Simulation summary

compound & space group & case & functional & remark & result \\
\hline
GaN channel with an amorphous ZrₓTi₁₋ₓO₂ (x = 0.8) dielectric & - & - & r2SCAN with hybrid band edges & a learned potential made the glass; this method failed a lab check: barrier for electrons & CBO (Zr₀.₈Ti₀.₂O₂ relative to GaN) 1.092 eV \\
PtₓAg₁₋ₓS (x = 0.733) & #131 & randomly mixed alloy & r2SCAN meta-GGA & - & energy of mixing 12.5 meV/atom; enthalpic interaction parameter 0.128 eV per shared site; net spin magnetic moment per atom 0.01 μB/atom; mass density 8.60 g/cc; (V − V_Vegard)/V_Vegard 0.3 % \\